Computed values

| Formula | Space group | Method | Result |
|---|---|---|---|
| HfIrPt | Cmcm, No. 63 | r2SCAN | ρλ along the worst axis 17.3 ×10⁻¹⁶ Ω m² |
| TaNiTe2 | P21/c, No. 14 | r2SCAN+rVV10 | ρλ along the worst axis 84.4 ×10⁻¹⁶ Ω m² |
| La2CuGaAl6 | P4mm, No. 99 | r2SCAN | ρλ along the worst axis 39.7 ×10⁻¹⁶ Ω m² |
| Mn23B3C3 | R3m, No. 160 | r2SCAN | ρλ along the worst axis 54.2 ×10⁻¹⁶ Ω m²; current spin polarization -17 % |
| Mn2Pt4Zn3 | C2/m | r2SCAN | ρλ along the worst axis 34.0 ×10⁻¹⁶ Ω m² |
| La4CoNi3 | Pmm2, No. 25 | r2SCAN | ρλ along the worst axis 34.5 ×10⁻¹⁶ Ω m² |
| YMg2Au2Ga2 | R-3m | r2SCAN | ρλ along the worst axis 12.4 ×10⁻¹⁶ Ω m² |
| La2Pd4AuGa3 | P-4m2, No. 115 | r2SCAN | ρλ along the worst axis 27.8 ×10⁻¹⁶ Ω m² |
| CoNiRh4 | C2/m, No. 12 | r2SCAN | ρλ along the worst axis 21.7 ×10⁻¹⁶ Ω m² |
| Sc5Sn2 | C2/c, No. 15 | r2SCAN | ρλ along the worst axis 39.1 ×10⁻¹⁶ Ω m²; current spin polarization 0.0 % |
| LaPdAgZn | R3m | r2SCAN | ρλ along the worst axis 26.2 ×10⁻¹⁶ Ω m² |
| LaMn2C2 | I4/mmm, No. 139 | r2SCAN | ρλ along the worst axis 19.0 ×10⁻¹⁶ Ω m²; current spin polarization -5 % |
| CrRhAs | P-62m, No. 189 | r2SCAN | ρλ along the worst axis 63.1 ×10⁻¹⁶ Ω m² |
| Nb3V3Rh2 | Pmm2, No. 25 | r2SCAN | ρλ along the worst axis 15.9 ×10⁻¹⁶ Ω m² |
| Ta4V2Si5 | Ibam, No. 72 | r2SCAN | ρλ along the worst axis 28.1 ×10⁻¹⁶ Ω m² |
| Ag2Au3Zn4 | C2/m, No. 12 | r2SCAN | ρλ along the worst axis 11.4 ×10⁻¹⁶ Ω m² |
| MnB2 | Pmmn, No. 59 | r2SCAN | ρλ along the worst axis 35.0 ×10⁻¹⁶ Ω m² |
| orthorhombic NdNiO3 | - | r2SCAN+U | ρλ along the worst axis 38.2 ×10⁻¹⁶ Ω m²; current spin polarization 100 % |
| CeMn2Si2 | I4/mmm, No. 139 | r2SCAN | ρλ along the worst axis 27.7 ×10⁻¹⁶ Ω m²; current spin polarization -19 % |
| Pd2RhS2 | Ibam, No. 72 | r2SCAN | ρλ along the worst axis 26.0 ×10⁻¹⁶ Ω m² |
| La3Pd4Cu4 | Immm, No. 71 | r2SCAN | ρλ along the worst axis 32.8 ×10⁻¹⁶ Ω m² |
| ordered BaZn2In0.5Al1.5 | P-4m2, No. 115 | r2SCAN | ρλ along the worst axis 18.2 ×10⁻¹⁶ Ω m² |
| YAuGa | P-6m2, No. 187 | r2SCAN | ρλ along the worst axis 26.9 ×10⁻¹⁶ Ω m² |
| PdAu6In | P-6m2 | r2SCAN | ρλ along the worst axis 11.7 ×10⁻¹⁶ Ω m² |